Simulation summary

Within EAM (force field), L12 Ni3Fe (Pm-3m) is found to have a volume of the unit cell of 44.40 Å³ and a number of formula units Z of 1.
Within HISS, AgHf2Ti (P4/mmm) is found to have a volume of the unit cell of 79.39 Å³, a number of formula units Z of 1 and a volume per atom of 19.85 Å³.
MnCoPtAl (P4/nmm) was studied in r2SCAN, where its volume of the unit cell equals 104.5 Å³, its number of atoms in the cell equals 8 and its volume per atom equals 13.06 Å³.
Lu6TeO12 (R-3) was studied in r2SCAN, where its volume of the unit cell (hexagonal axes, Z = 3) equals 731.3 Å³.
NiAs-type RhBi was studied in r2SCAN, where its volume of the unit cell (4 atoms) equals 84.04 Å³ and its volume per atom equals 21.01 Å³.
Within PBE, PtGeP (P213) is found to have a volume of the unit cell of 209.5 Å³ and a number of formula units Z of 4.
C7H16F3NO3S (P-1) was studied in r2SCAN+rVV10 (remark: doubtful: the cell isn't fully relaxed), where its volume of the unit cell equals 573.0 Å³ and its number of formula units Z equals 2.
Within PBE, CoPdSi4 (P4/mmm) is found to have a volume of the unit cell (6 atoms) of 86.34 Å³ and a volume per atom of 14.39 Å³.
Rh3F4 (P-1) was studied in r2SCAN, where its volume of the unit cell (63 atoms) equals 778.0 Å³.
Within r2SCAN+rVV10, Ag2SnF6 (P-31m) is found to have a volume of the unit cell of 134.8 Å³ and a number of atoms in the cell of 9.
Within r2SCAN+rVV10, La3Fe2Ge2 (Immm) is found to have a volume of the unit cell (14 atoms) of 322.4 Å³.
Pd2Sb (P-62m) was studied in r2SCAN, where its volume of the unit cell (9 atoms) equals 156.2 Å³.
K4SnGeSe2Te2 (Pm) was studied in r2SCAN, where its volume of the unit cell equals 378.2 Å³ and its number of formula units Z equals 1.
Within r2SCAN, MgZnO2 (Pmmn) is found to have a volume of the unit cell of 76.10 Å³ and a number of formula units Z of 2.
Within r2SCAN, IrRhPt4Al8 (P2/m) is found to have a volume of the unit cell (Z = 1) of 211.6 Å³ and a volume per atom of 15.12 Å³.
Within r2SCAN, Ag2CdSnSe4 (Pmn21) is found to have a volume of the unit cell (16 atoms) of 448.2 Å³ and a volume per atom of 28.01 Å³.
H3IO2 (P-1) was studied in r2SCAN+D4, where its volume of the unit cell (Z = 2) equals 164.9 Å³.
Within PBEsol, Sn4SSe2Te (P2/m) is found to have a volume of the unit cell of 214.5 Å³ and a number of formula units Z of 1.
Within PBEsol, La8Cu2Ag (C2/m) is found to have a volume of the unit cell (22 atoms) of 632.0 Å³ and a volume per atom of 28.73 Å³.
Y2Cu4Sb5 (I4/mmm) was studied in PBEsol, where its volume of the unit cell (22 atoms) equals 457.3 Å³.
Within HISS+SOC, La2Cu4P3 (I-4m2) is found to have a volume of the unit cell of 326.8 Å³ and a number of atoms in the cell of 18.
Sn3PtS2Se6 (P2/m) was studied in r2SCAN+D3(BJ), where its volume of the unit cell equals 292.1 Å³ and its number of atoms in the cell equals 12.
Ba6Bi3Se2 (I4/mmm) was studied in BEEF-vdW, where its volume of the unit cell equals 1060 Å³, its number of atoms in the cell equals 22 and its volume per atom equals 48.20 Å³.
Within optPBE-vdW, ilmenite-type magnesium metagermanate is found to have a volume of the unit cell (hexagonal axes, Z = 6) of 302.2 Å³.